First-principles data

manganese zinc selenide (MnZnSe2) in R3m was studied in DFT-PBE (remark: not the ground state), where its cell volume (hexagonal axes, Z = 3) equals 296.0 Å³.